1. Zn<sub>3</sub>Ir<sub>2</sub>RhZr<sub>3</sub> [P-62m]: r2SCAN meta-GGA bulk modulus 161 GPa
2. Ta<sub>20</sub>KTe<sub>10</sub> [I4/m]: r2SCAN meta-GGA bulk modulus 36 GPa
3. Al<sub>4</sub>NiGd [Cmcm]: r2SCAN meta-GGA bulk modulus 97 GPa
4. Mg<sub>6</sub>Ca<sub>7</sub>Si<sub>14</sub> [P6/mmm]: r2SCAN meta-GGA bulk modulus 55 GPa
5. Ga<sub>5</sub>RhNi<sub>4</sub> [P4/mmm]: r2SCAN meta-GGA bulk modulus 184 GPa
6. CoLaBN [P4/nmm]: DFT (PBEsol) bulk modulus 178 GPa
7. Bi<sub>2</sub>O<sub>6</sub>C<sub>4</sub> [C2/m]: r²SCAN+rVV10 bulk modulus 48 GPa
8. RhCu<sub>6</sub>F<sub>12</sub> [R-3]: r2SCAN meta-GGA bulk modulus 80 GPa
9. NbO2I [Pnma]: r²SCAN+rVV10 bulk modulus 46 GPa
10. V<sub>2</sub>SiO<sub>4</sub> [Cmmm]: r2SCAN meta-GGA bulk modulus 172 GPa
11. ZnCd<sub>2</sub>BeTe<sub>4</sub> [R3m]: DFT (PBEsol) bulk modulus 46 GPa
12. ZnSc<sub>4</sub>S<sub>2</sub> [Cmcm]: DFT (PBEsol) bulk modulus 90 GPa